{"compound": "V3Cr5", "space_group": "No. 123", "method": "DFT (r2SCAN)", "elastic constant (C12) [GPa]": 46.7, "elastic constant (C13) [GPa]": 36.9, "elastic constant (C33) [GPa]": 268, "elastic constant (C44) [GPa]": 64.4, "elastic constant (C66) [GPa]": 68.5}
{"compound": "V6MnIn", "space_group": "Pm-3", "method": "DFT (r2SCAN)", "elastic constant (C11) [GPa]": 299, "elastic constant (C12) [GPa]": 84.8, "elastic constant (C44) [GPa]": 74.5}
{"compound": "Zr2NiAu3Al2", "space_group": "No. 156", "method": "DFT (r2SCAN)", "elastic constant (C11) [GPa]": 236, "elastic constant (C12) [GPa]": 118, "elastic constant (C13) [GPa]": 101, "elastic constant (C33) [GPa]": 253, "elastic constant (C44) [GPa]": 58.6, "elastic constant (C14) [GPa]": 13.7}
{"compound": "CrRuF6", "space_group": "No. 148", "method": "r2SCAN+U", "elastic constant (C15) [GPa]": -6.2}
{"compound": "ZrNi2P2", "space_group": "No. 139", "method": "DFT (r2SCAN)", "elastic constant (C11) [GPa]": 317, "elastic constant (C12) [GPa]": 94.5, "elastic constant (C13) [GPa]": 152, "elastic constant (C33) [GPa]": 271, "elastic constant (C44) [GPa]": 47.8, "elastic constant (C66) [GPa]": 76.5}
{"compound": "Mg2PtGa2", "space_group": "No. 12", "method": "DFT (r2SCAN)", "elastic constant (C44) [GPa]": 31.8, "elastic constant (C55) [GPa]": 33.4, "elastic constant (C66) [GPa]": 27.2, "elastic constant (C15) [GPa]": -4.3, "elastic constant (C25) [GPa]": 10.9, "elastic constant (C35) [GPa]": 6.1}
{"compound": "Cu4AgAu5", "space_group": "No. 123", "method": "DFT (r2SCAN)", "elastic constant (C11) [GPa]": 172, "elastic constant (C12) [GPa]": 134, "elastic constant (C13) [GPa]": 144, "elastic constant (C33) [GPa]": 160, "elastic constant (C44) [GPa]": 58.9, "elastic constant (C66) [GPa]": 38.6}